Computed values

## Li3FeN2 [Ibam, no. 72], at 600 K
r²SCAN results
cubic anharmonic force as a percentage of the harmonic force at classical thermal displacements: 26
percentage contribution of four-phonon processes to the scattering of heat-carrying phonons: 15
percentage of lattice thermal conductivity from wave-like tunnelling: 14

## Ca4Bi2O9 [P-3c1, no. 165], at 600 K
r²SCAN results
cubic anharmonic force as a percentage of the harmonic force at classical thermal displacements: 24
percentage contribution of four-phonon processes to the scattering of heat-carrying phonons: 7
percentage of lattice thermal conductivity from wave-like tunnelling: 18

## Rb2Tl2PdO6 [C2/m, no. 12], at 600 K
r²SCAN results
cubic anharmonic force as a percentage of the harmonic force at classical thermal displacements: 24
percentage contribution of four-phonon processes to the scattering of heat-carrying phonons: 17
percentage of lattice thermal conductivity from wave-like tunnelling: 17

## BiTiRuO6 [P312], at 300 K
r²SCAN results
cubic anharmonic force as a percentage of the harmonic force at classical thermal displacements: 15
percentage contribution of four-phonon processes to the scattering of heat-carrying phonons: 15
percentage of lattice thermal conductivity from wave-like tunnelling: 16

## Y2OS2 [P2_1/c, no. 14], at 600 K
r²SCAN results
cubic anharmonic force as a percentage of the harmonic force at classical thermal displacements: 21
percentage contribution of four-phonon processes to the scattering of heat-carrying phonons: 8
percentage of lattice thermal conductivity from wave-like tunnelling: 20

## Li4FeSbO6 [C2, no. 5], at 300 K
r²SCAN+U results
cubic anharmonic force as a percentage of the harmonic force at classical thermal displacements: 16
percentage contribution of four-phonon processes to the scattering of heat-carrying phonons: 25
percentage of lattice thermal conductivity from wave-like tunnelling: 22

## Cd2Sn2Sb3As [C2], at 300 K
r²SCAN+rVV10 results
cubic anharmonic force as a percentage of the harmonic force at classical thermal displacements: 20
percentage contribution of four-phonon processes to the scattering of heat-carrying phonons: 19
percentage of lattice thermal conductivity from wave-like tunnelling: 2

## orthorhombic Tb2TiO5, at 300 K
r²SCAN results
cubic anharmonic force as a percentage of the harmonic force at classical thermal displacements: 14
percentage contribution of four-phonon processes to the scattering of heat-carrying phonons: 3
percentage of lattice thermal conductivity from wave-like tunnelling: 7

## SmMnSbO [P4/nmm, no. 129], at 600 K
r²SCAN results
cubic anharmonic force as a percentage of the harmonic force at classical thermal displacements: 26
percentage contribution of four-phonon processes to the scattering of heat-carrying phonons: 14
percentage of lattice thermal conductivity from wave-like tunnelling: 4

## hexagonal perovskite Ba3MgSb2O9, at 600 K
r²SCAN results
cubic anharmonic force as a percentage of the harmonic force at classical thermal displacements: 22
percentage contribution of four-phonon processes to the scattering of heat-carrying phonons: 21
percentage of lattice thermal conductivity from wave-like tunnelling: 29

## BaGdCl5 [C2/c, no. 15], at 300 K
r²SCAN+rVV10 results
cubic anharmonic force as a percentage of the harmonic force at classical thermal displacements: 19
percentage contribution of four-phonon processes to the scattering of heat-carrying phonons: 20
percentage of lattice thermal conductivity from wave-like tunnelling: 28

## ZnV2O4 [I41/a], at 600 K
r²SCAN+U results
cubic anharmonic force as a percentage of the harmonic force at classical thermal displacements: 24
percentage contribution of four-phonon processes to the scattering of heat-carrying phonons: 9
percentage of lattice thermal conductivity from wave-like tunnelling: 4

## hexagonal-diamond Ge, at 600 K
r²SCAN results
cubic anharmonic force as a percentage of the harmonic force at classical thermal displacements: 21
percentage contribution of four-phonon processes to the scattering of heat-carrying phonons: 16
percentage of lattice thermal conductivity from wave-like tunnelling: 0.00

## CoRu [Pmma], at 600 K
r²SCAN results
cubic anharmonic force as a percentage of the harmonic force at classical thermal displacements: 20
percentage contribution of four-phonon processes to the scattering of heat-carrying phonons: 20
percentage of lattice thermal conductivity from wave-like tunnelling: 2

## Ge3TeSe2 [P3m1, no. 156], at 600 K
r²SCAN+rVV10 results
cubic anharmonic force as a percentage of the harmonic force at classical thermal displacements: 29
percentage contribution of four-phonon processes to the scattering of heat-carrying phonons: 18
percentage of lattice thermal conductivity from wave-like tunnelling: 24

## BiCuSnS4 [Imma, no. 74], at 300 K
r²SCAN results
cubic anharmonic force as a percentage of the harmonic force at classical thermal displacements: 20
percentage contribution of four-phonon processes to the scattering of heat-carrying phonons: 11
percentage of lattice thermal conductivity from wave-like tunnelling: 16

## ZnFeSi2O6 [C2/c, no. 15], at 600 K
r²SCAN+U results
cubic anharmonic force as a percentage of the harmonic force at classical thermal displacements: 20
percentage contribution of four-phonon processes to the scattering of heat-carrying phonons: 14
percentage of lattice thermal conductivity from wave-like tunnelling: 25

## ordered Mg0.5Cd0.25Zn0.25S [I-42m, no. 121], at 300 K
r²SCAN results
cubic anharmonic force as a percentage of the harmonic force at classical thermal displacements: 21
percentage contribution of four-phonon processes to the scattering of heat-carrying phonons: 10
percentage of lattice thermal conductivity from wave-like tunnelling: 1

## Ca4LuO(BO3)3 [Cm], at 300 K
r²SCAN results
cubic anharmonic force as a percentage of the harmonic force at classical thermal displacements: 14

## Ag2GeTeO6 [P-31c, no. 163], at 300 K
r²SCAN results
cubic anharmonic force as a percentage of the harmonic force at classical thermal displacements: 14
percentage contribution of four-phonon processes to the scattering of heat-carrying phonons: 10
percentage of lattice thermal conductivity from wave-like tunnelling: 15

## Y6SeO12 [R-3, no. 148], at 300 K
r²SCAN results
cubic anharmonic force as a percentage of the harmonic force at classical thermal displacements: 13
percentage contribution of four-phonon processes to the scattering of heat-carrying phonons: 4
percentage of lattice thermal conductivity from wave-like tunnelling: 7

## Ag2Cu2TeO6 [C2/m, no. 12], at 300 K
r²SCAN results
cubic anharmonic force as a percentage of the harmonic force at classical thermal displacements: 17
percentage contribution of four-phonon processes to the scattering of heat-carrying phonons: 20
percentage of lattice thermal conductivity from wave-like tunnelling: 6

## CaMg30VO32 [P4/mmm, no. 123], at 300 K
r²SCAN+U results
cubic anharmonic force as a percentage of the harmonic force at classical thermal displacements: 12
percentage contribution of four-phonon processes to the scattering of heat-carrying phonons: 3

## Ni2MnGeO6 [R3], at 600 K
r²SCAN+U results
cubic anharmonic force as a percentage of the harmonic force at classical thermal displacements: 19
percentage contribution of four-phonon processes to the scattering of heat-carrying phonons: 5
percentage of lattice thermal conductivity from wave-like tunnelling: 8

## Ca2Bi2Se5 [P-3m1, no. 164], at 300 K
r²SCAN+rVV10 results
cubic anharmonic force as a percentage of the harmonic force at classical thermal displacements: 20
percentage contribution of four-phonon processes to the scattering of heat-carrying phonons: 7
percentage of lattice thermal conductivity from wave-like tunnelling: 7

## CdSb-type ZnSb, at 300 K
r²SCAN results
cubic anharmonic force as a percentage of the harmonic force at classical thermal displacements: 22
percentage contribution of four-phonon processes to the scattering of heat-carrying phonons: 9
percentage of lattice thermal conductivity from wave-like tunnelling: 6

## alpha-VO(SO4), at 300 K
r²SCAN+U+rVV10 results
cubic anharmonic force as a percentage of the harmonic force at classical thermal displacements: 13
percentage contribution of four-phonon processes to the scattering of heat-carrying phonons: 14
percentage of lattice thermal conductivity from wave-like tunnelling: 2

## Ga4V2O9 [P-3c1, no. 165], at 300 K
r²SCAN+U results
cubic anharmonic force as a percentage of the harmonic force at classical thermal displacements: 15
percentage contribution of four-phonon processes to the scattering of heat-carrying phonons: 5
percentage of lattice thermal conductivity from wave-like tunnelling: 17

## Cs2Ni3S4 [Fmmm], at 300 K
r²SCAN results
cubic anharmonic force as a percentage of the harmonic force at classical thermal displacements: 20
percentage contribution of four-phonon processes to the scattering of heat-carrying phonons: 10
percentage of lattice thermal conductivity from wave-like tunnelling: 3

## BiB3O6 [Pca21], at 300 K
r²SCAN results
cubic anharmonic force as a percentage of the harmonic force at classical thermal displacements: 10
percentage contribution of four-phonon processes to the scattering of heat-carrying phonons: 7
percentage of lattice thermal conductivity from wave-like tunnelling: 10

## HfCoAs [F-43m], at 300 K
r²SCAN results
cubic anharmonic force as a percentage of the harmonic force at classical thermal displacements: 11
percentage contribution of four-phonon processes to the scattering of heat-carrying phonons: 4
percentage of lattice thermal conductivity from wave-like tunnelling: 0.00

## GePN3 [P2_1, no. 4], at 600 K
r²SCAN results
cubic anharmonic force as a percentage of the harmonic force at classical thermal displacements: 16
percentage contribution of four-phonon processes to the scattering of heat-carrying phonons: 7
percentage of lattice thermal conductivity from wave-like tunnelling: 1